Calculated properties

Pt$_{3}$Ag$_{7}$ (space group C2/m)
functional: PET-OMAD-S (machine-learned potential)
unit cell volume (Z = 2): 319.7 Å³

PrOs2Si2 (space group I4/mmm)
functional: r²SCAN
unit cell volume: 175.6 Å³
number of atoms in the cell: 10

W4SeTe7 (space group P3m1)
functional: rev-vdW-DF2
unit cell volume: 297.7 Å³
number of formula units Z: 1
volume per atom: 24.81 Å³

Li$_{2}$NbSbO$_{6}$ (space group R3)
functional: MACE-MPA-0 (machine-learned potential)
cell volume (hexagonal axes): 354.2 Å³
number of formula units Z: 3
volume per atom: 11.81 Å³